Simulation summary

VZrSr$_{2}$O$_{6}$ (P4/mmm) was studied in DFT-PBEsol, where its unit cell volume (Z = 1) equals 127.5 Å³ and its volume per atom equals 12.75 Å³.

Sn$_{2}$CaSrO$_{6}$ (Imm2) was studied in SevenNet-l3i5 (machine-learned potential), where its unit cell volume equals 268.1 Å³ and its number of atoms in the cell equals 20.

Within vdW-DF, CuCs$_{2}$F$_{4}$ (I4/mmm) is found to have a unit cell volume of 285.3 Å³, a number of atoms in the cell of 14 and a volume per atom of 20.38 Å³.

Within PET-OMat-S (machine-learned potential), LiYGe (P6$_{3}$mc) is found to have a unit cell volume (6 atoms) of 120.6 Å³.

Within DFT-r2SCAN, BiIn$_{4}$Sb$_{3}$ (P$\bar{4}$3m) is found to have a unit cell volume of 288.3 Å³ and a number of formula units Z of 1.

Au$_{2}$BaGeSe$_{4}$ (C222$_{1}$) was studied in r2SCAN+rVV10, where its unit cell volume (Z = 4) equals 864.0 Å³ and its volume per atom equals 27.00 Å³.

Within DFT-HSE06, strontium metatantalate (Pbam) is found to have a unit cell volume (18 atoms) of 241.1 Å³.

Within GFN1-xTB (tight binding), AlAg$_{7}$ (Fmmm) is found to have a unit cell volume of 592.4 Å³ and a number of atoms in the cell of 32.

tetramanganese nitride (Pm$\bar{3}$m) was studied in AM05, where its unit cell volume equals 49.78 Å³, its number of atoms in the cell equals 5 and its volume per atom equals 9.957 Å³.

Within DFT-r2SCAN, Fe$_{4}$CsS$_{4}$I (Cmmm) is found to have a unit cell volume (Z = 2) of 517.2 Å³.

Within DFT-PBEsol, GeSiO$_{4}$ (P2$_{1}$/c) is found to have a unit cell volume of 104.8 Å³, a number of formula units Z of 2 and a volume per atom of 8.735 Å³.

Within DFT-r2SCAN, Sn$_{3}$InAu$_{4}$Sr$_{2}$ (P$\bar{4}$m2) is found to have a unit cell volume (Z = 1) of 249.9 Å³.